Computed values

Q: What does HSE06 give for LiScAlBiO6 (No. 146)?
A: The calculated VBM–CBM gap is 2.8 eV.